Calculated properties

[r²SCAN+rVV10] CsTmS2 in R-3m (remark: 4f levels left out): first-order pressure coefficient of the electronic gap = -43.0 meV/GPa, computed ∂Eg/∂(ln V) = 2.15 eV, computed dE_g^dir/d ln V = 1.51 eV, bulk modulus = 50.0 GPa